DFT results

La2Y2Yb (R-3m)
functional: r²SCAN
total magnetic moment: 0.96 μB/formula unit

MgO3Zn2 (Cmc21)
functional: r2SCAN+rVV10
net moment: 0.00 μB/formula unit

Cr12FeTiZr2 (P-6m2)
functional: PBE
net magnetic moment: 0.50 μB/formula unit

CsBi(CO3)2 (P21)
functional: r2SCAN+rVV10
total spin moment per formula unit: 0.00 μB

CaO4Y2 (Cmcm)
functional: PBEsol
magnetic moment: 0.00 μB/formula unit

MnO3Ti (Imma)
functional: PBEsol+U
remark: not the ground state
magnetic moment per formula unit: 5.0 μB

Cs2S3Si (C2/m)
functional: r²SCAN
total magnetic moment: 0.00 μB per formula unit

Fe3MnPd (I4mm)
functional: LDA (VWN)
remark: another spin order may be lower
net magnetic moment: 10.42 μB per formula unit

Br4OsY4 (C2/c)
functional: r²SCAN
total spin moment: 0.00 μB/formula unit

CuH (F-43m)
functional: HSE06+D3
total magnetic moment per formula unit: 0.00 μB

CaSe4V2 (C2/m)
functional: r²SCAN
remark: another spin order may be lower
magnetic moment: 4.00 μB per formula unit

Br4CuHgLi (I-4)
functional: r²SCAN
total magnetic moment per formula unit: 0.00 μB